Within r²SCAN+D4, AlGeSe3 (P-31m, #162) is found to have an a-axis lattice thermal conductivity at room temperature (r2SCAN, phonon BTE) of 8.93 W/m·K, a phonon thermal conductivity along b at room temperature from r²SCAN Boltzmann transport calculations of 8.93 W/m·K, a c-axis κ_lat at room temperature from first-principles Boltzmann transport (r²SCAN) of 1.28 W/m·K, a four-phonon scattering fraction for heat-carrying modes at room temperature from the Boltzmann transport equation with r2SCAN of 4.0 %, a Λ50 at room temperature (phonon BTE, r2SCAN) of 70.7 nm and an average lattice thermal conductivity κL at room temperature without isotope scattering (Boltzmann transport equation, r2SCAN) of 6.47 W/m·K.

Within DFT (r2SCAN), HfFe6P4 (P-6m2, #187) is found to have a distance between the nearest iron and phosphorus atoms of 2.18 angstrom and a distance between the nearest hafnium and phosphorus atoms of 2.71 angstrom.